ZnGaGeN3 (space group C2221, no. 20) | Boltzmann equation in the hybrid HSE06 | share of the lattice thermal conductivity that is tunnelling between modes at 300 K by the Boltzmann equation in HSE06 0.50 % | ratio of the best direction's lattice thermal conductivity to the worst's at 300 K by the Boltzmann equation in HSE06 1.16 | lattice thermal conductivity in HSE06 at 300 K in the worst direction 70.2 W/(m K) | mean width of the phonons, as a share of their frequency, at 300 K by the Boltzmann equation in HSE06 0.45 % | mean lattice thermal conductivity at 300 K by the Boltzmann equation in HSE06 75.18 W/(m K)
Ga3O3N (space group R-3m, no. 166) | Boltzmann equation in the hybrid HSE06 | share of the lattice thermal conductivity that is tunnelling between modes at 300 K by the Boltzmann equation in HSE06 3.51 % | ratio of the best direction's lattice thermal conductivity to the worst's at 300 K by the Boltzmann equation in HSE06 1.02 | lattice thermal conductivity in its worst direction at 300 K by the Boltzmann equation in HSE06 14.48 W/(m K) | mean width of the phonons, as a share of their frequency, at 300 K by the Boltzmann equation in HSE06 2.07 % | mean lattice thermal conductivity at 300 K by the Boltzmann equation in HSE06 14.57 W/(m K) | mean lattice thermal conductivity in HSE06 at 300 K in grains of 20 nm 4.13 W/(m K)
wurtzite-derived zinc antimony nitride | Boltzmann equation in the hybrid HSE06 | share of the lattice thermal conductivity that is tunnelling between modes at 300 K by the Boltzmann equation in HSE06 0.65 % | ratio of the best direction's lattice thermal conductivity to the worst's at 300 K by the Boltzmann equation in HSE06 1.40 | lattice thermal conductivity in its worst direction at 300 K by the Boltzmann equation in HSE06 29.65 W/(m K) | mean width of the phonons, as a share of their frequency, at 300 K by the Boltzmann equation in HSE06 0.82 % | mean lattice thermal conductivity in HSE06 at 300 K 35.2 W/(m K)
SrZnO2 (space group Pnma) | Boltzmann equation in the hybrid HSE06 | share of the lattice thermal conductivity that is tunnelling between modes at 300 K by the Boltzmann equation in HSE06 6.63 % | ratio of the lattice thermal conductivity in HSE06 at 300 K in the best direction to that in the worst 1.62 | lattice thermal conductivity in HSE06 at 300 K in the worst direction 3.83 W/(m K) | mean width of the phonons, as a share of their frequency, in HSE06 at 300 K 2.8 % | mean lattice thermal conductivity at 300 K by the Boltzmann equation in HSE06 4.98 W/(m K)